Crystal, Space group, Method, Remark, Result
orthorhombic ZrSSe, Pnma, PET-OMAD-S (machine-learned potential), -, unit-cell volume 249.4 Å³; number of atoms in the cell 12; volume per atom 20.78 Å³
Hf3NbO8, P-4m2, CHGNet 0.3.0 (machine-learned potential), -, unit cell volume (12 atoms) 135.0 Å³; volume per atom 11.25 Å³
B1 aluminum arsenide, -, PET-MAD-S 1.6 (machine-learned potential), -, unit cell volume 146.5 Å³; number of formula units Z 4
Y3SeS2F3, R32, PBEsol, -, "unit-cell volume (hexagonal axes, 27 atoms) 454.9 Å³"
rhombohedral Rb2K2CdP2, R-3m, r²SCAN+D3(BJ), -, unit cell volume (hexagonal axes) 783.4 Å³; number of atoms in the cell 21; volume per atom 37.31 Å³
MgSe, P42/mnm, r²SCAN+D3(BJ), doubtful: the cell's symmetry or starting geometry may have kept it from a lower structure, volume of the conventional unit cell (Z = 4) 215.3 Å³
Pb2ZrTiO6, P4mm, PBEsol, -, volume of the conventional unit cell (10 atoms) 134.2 Å³
tetragonal Ru3RhNiAl5, P4mm, SevenNet-l3i5 (machine-learned potential), -, volume of the unit cell 133.7 Å³; number of formula units Z 1; volume per atom 13.37 Å³
rhombohedral NiCu2Al4, R3m, PBE, -, "cell volume V (hexagonal axes, Z = 3) 297.0 Å³; volume per atom 14.14 Å³"
tetragonal AgZn3, I4/mmm, r2SCAN, -, volume of the conventional unit cell (Z = 2) 118.0 Å³
orthorhombic FeCo2B3, Cmcm, r2SCAN, -, volume of the unit cell 185.3 Å³; number of formula units Z 4
monoclinic Sr2ZnO2Br2, P21/m, HSEsol, -, unit cell volume 348.5 Å³; number of formula units Z 2